a Co4Cu3CaO12(100) slab (Im-3) (terminated by CaCu3O4 over 2 O and, on the other side, terminated by 2 O over 2 O and 4 Co) was studied in r2SCAN+U, where its average surface energy of the two slab faces equals 1.40 J m-2 and its mean tensile surface stress averaged over in-plane directions equals 0.2 N/m.